tetragonal Cu3Zn2Ga3S8 (P-4) | DFT-r2SCAN | relative mass taken up as O2 in the first step: 4.6 %